r2SCAN+U gives InCrMo2O8 in #164 an energy above hull of 168 meV/atom and a density of 4.04 g/cm³.
r2SCAN meta-GGA gives CaHgO2 in R-3m a shear modulus of 17.0 GPa, a Young's modulus of 47.4 GPa, a Poisson ratio of 0.40, a density of 6.56 g/cm³, a hydrostatic bulk modulus of 68.5 GPa and a universal anisotropy index of 19.